First-principles data

- Au₃AgMg₄Sr₂ (space group #115): r²SCAN plasma frequency 4.89 eV, RMS Fermi velocity 6.82 ×10⁵ m/s, electrical resistivity times electron MFP 15.1 ×10⁻¹⁶ Ω m², ωp,min 4.02 eV, plasma frequency along the direction where it is highest 5.27 eV, ρλ product along the best axis 12.7 ×10⁻¹⁶ Ω m²
- BaCrAs₂O₈ (space group #12), at 600 K: r²SCAN+U phonon frequency below which 50% of the heat is carried for a grain size of 100 nm 131 1/cm, phonon frequency below which 90% of the heat is carried for a grain size of 100 nm 473 1/cm
- Ru₂HfSi₂ (space group #139): DFT-LDA density of states within about 0.2 eV of the Fermi energy 0.369 states/eV per atom
- YS/InGaP₂(110) stack: r²SCAN with HSE06 band edges (remark: this method failed its lab check) n-type Schottky barrier 0.65 eV, p-type Schottky barrier 1.09 eV
- SnMgCa (space group #129): r²SCAN root-mean-square displacement of Ca along one axis at 298 K 0.113 Å, root-mean-square displacement of Mg along one axis at 298 K 0.105 Å, root-mean-square displacement of Sn along one axis at 298 K 0.095 Å
- CuNaSe (space group #129): r²SCAN root-mean-square displacement of Na along one axis at 0 K 0.070 Å, root-mean-square displacement of Cu along one axis at 0 K 0.065 Å, root-mean-square displacement of Se along one axis at 0 K 0.046 Å
- YAgO2 (space group P21/c): r²SCAN shear modulus G 41 GPa, Young's modulus (Y) 110 GPa
- NbTaLa₂O₈ (space group #8), 2 + 2 superlattice: r²SCAN theoretical density 6.875 g/cc, avg. NN distance rNN 2.020 Å, unit cell dimension a 14.68 Å, b lattice parameter 3.951 Å, cell parameter along the c axis 11.32 Å, angle between the a and c axes of the conventional cell 90.01 degrees
- RhNbTa₄ (space group #65): PBEsol + spin-orbit coupling ħω_p,a 5.4 eV, plasma energy ħω_p in the b direction 3.8 eV, c-axis plasma frequency 5.2 eV
- bismuth chromite (space group #161): r²SCAN+U shear modulus G 77 GPa, Young's modulus (Y) 194 GPa
- Cu₆Br₅Cl (space group #156): r²SCAN+rVV10 shifted to the HSE06 gap computed absorption edge offset above Eg 0.05 eV, threshold energy for direct absorption of 10 per micrometer 4.65 eV, direct absorption coefficient at 589 nm 0.00 per μm, photovoltaic efficiency limit of a 0.5 μm film from direct optical transitions 8.6 %
- Au₆BaGe₄ (space group #1): r²SCAN atomic volume 21.7 Å3/atom